Calculated properties

| Compound | Space group | System | Theory | Remark | Result |
|---|---|---|---|---|---|
| CsLaIn2Cl6 | R3 | - | r²SCAN with spin–orbit coupling | - | valence spin splitting 11 meV; conduction spin splitting 30 meV |
| Fe4TmGe2 | P42/mnm, no. 136 | - | r2SCAN | - | site moments without 4f moments (Tm) -0.14 μB; site moments without 4f moments (Fe) 2.67 μB; site moments without 4f moments (Ge) -0.07 μB |
| chalcopyrite ZnSiSb<sub>2</sub> | - | - | PBEsol | - | calculated band gap 0.5 eV |
| tetragonal YZnSn<sub>2</sub> | P4/mmm | - | r2SCAN | - | shear modulus 22.7 GPa; Young's modulus 61.1 GPa; Poisson ratio 0.35; density 7.03 g/cm³; hydrostatic bulk modulus 66.4 GPa; universal anisotropy index 0.50 |
| monoclinic MgSi<sub>2</sub>CN<sub>2</sub> | Cc | - | r2SCAN | - | net magnetic moment 0.0 μB per atom |
| SnS<sub>2</sub> (0001) on top of Lu<sub>2</sub>Si<sub>2</sub>O<sub>7</sub> (010) | - | - | r²SCAN+rVV10 with HSE06 band edges | - | valence offset (film less substrate) -0.58 eV; conduction offset (film less substrate) -5.02 eV |
| Nd2HgO4 | C2/m | (311) surface, ending in NdO over O | r2SCAN | - | surface energy 0.9 J/m² |
| UHg2TlF6 | Fm-3m, no. 225 | - | r²SCAN+U | - | mean Bader charge (Tl) 0.92 e; mean Bader charge (Hg) 0.07 e; mean Bader charge (U) 3.15 e; mean Bader charge (F) -0.70 e |
| Sr4GaSi3 | Pmm2 | - | PBEsol, from the Fermi surface | - | mean plasma frequency 2.20 eV |
| BiMn3(BO3)4 | C2 | - | r²SCAN+U | - | electron density of states mass 4.0 m_e; effective density of conduction states at 300 K 2e+20 per cm³; distance to the next conduction band of its spin 0.22 eV; distance to the conduction bottom of the other spin 0.01 eV; hole mass 3.5 m_e; hole density of states mass 4.5 m_e |
| monoclinic MgV<sub>2</sub>I<sub>6</sub> | C2/m | - | r2SCAN | - | net magnetic moment 0.7 μB per atom |
| CoNi | - | (001) film, ~8 Å slab cut parallel to {10-11} of the hexagonal parent structure, with Ir occupying the outermost Co sites | PBEsol | - | density of states within about 0.2 eV of the Fermi level 1.213 states/eV per atom; spin polarisation near the Fermi level -47.02 %; largest spin moment on one atom 1.745 μB |
| triclinic silver lanthanum tungstate | P-1 | - | r2SCAN | - | elastic constant (C11) 167 GPa; elastic constant (C12) 48.9 GPa; elastic constant (C13) 97.5 GPa; elastic constant (C22) 94.0 GPa; elastic constant (C23) 56.3 GPa; elastic constant (C33) 207 GPa |
| Na2ReO3 | P63/mcm | at 300 K | r2SCAN | - | frequency below which heat is carried (50%) 45 cm-1; frequency below which heat is carried (90%) 295 cm-1 |
| tetragonal MoCu<sub>4</sub> | I4/mmm | - | r2SCAN | - | width of hyperbolic range 0.00 eV; mean interband ε2 from 800 to 2500 nm 47 |
| rhombohedral Hf<sub>2</sub>GeSb | R3m | Bi<sub>Sb</sub> defect, site fraction 1/13 | LDA | doubtful: it includes the strain energy of another functional's geometry | substitution energy 0.7 eV |
| orthorhombic Ag<sub>3</sub>SbS<sub>4</sub> | Pmn2<sub>1</sub> | - | r2SCAN | - | bulk modulus 51 GPa |
| tetragonal copper magnesium tin selenide | I-4 | Cr<sub>Sn</sub> defect, at the chemical potential limit most favorable to the defect | r²SCAN with HSE06 band edges | further charges may be stable | formation energy with Fermi level at valence band top (charge +2) 1.77 eV; formation energy with Fermi level at valence band top (charge 0) 1.03 eV; formation energy with Fermi level at valence band top (charge -1) 2.00 eV; formation energy with Fermi level at valence band top (charge -2) 3.54 eV |
| tetragonal MnPd<sub>6</sub>Bi | P4/mmm | - | r²SCAN+DMFT at 600 K with a fixed double counting | - | magnetic ions' share of the states at the poorer edge of the gap by DMFT, taken as 0 if there is no gap or a wide band sets it 0.00 %; mean lasting moment of the Mn atoms by DMFT 4.21 μB |
| WVSi2C4 | P3m1 | - | SevenNet-0 (machine-learned potential) | - | lowest optical phonon at the zone centre (negative if imaginary) 51.03 cm⁻¹ |
| tetragonal Tl<sub>2</sub>WCl<sub>6</sub> | I4/mmm | - | HSE06 | - | calculated band gap 1.1 eV |
| orthorhombic Ti<sub>3</sub>GeO<sub>8</sub> | C222 | - | r2SCAN | - | electron density of states mass 1.8 m_e; effective density of conduction states at 300 K 6.2e+19 per cm³; distance to the next conduction band 0.38 eV; hole mass 3.5 m_e; hole density of states mass 6.0 m_e; effective density of valence states at 300 K 3.7e+20 per cm³ |
| monoclinic C<sub>12</sub>H<sub>17</sub>ClFNO | P2<sub>1</sub> | - | r²SCAN+rVV10 | - | shear modulus 5.5 GPa; Young's modulus 14.7 GPa; Poisson ratio 0.34; density 1.42 g/cm³; hydrostatic bulk modulus 14.2 GPa; universal anisotropy index 0.97 |
| K2PbSnS4 | Pmn21 | - | r²SCAN+rVV10 | - | field gradient Vzz (K) 1.40 ×10²¹ V/m²; field gradient's asymmetry (K) 0.13; quadrupole coupling size (K) 2.04 MHz; highest NQR line (K) 1.02 MHz; field gradient Vzz (Pb) -36.1 ×10²¹ V/m²; field gradient's asymmetry (Pb) 0.48 |